Pbca HfO2(001) on Pnma NiSi(001) by r²SCAN+rVV10 (remark: an idealized interface; this method failed its lab check) => reciprocal of the frozen-ion interface capacitance per unit area -0.4 m²/F, extra SiO₂-equivalent thickness with electronic screening only -0.1 angstrom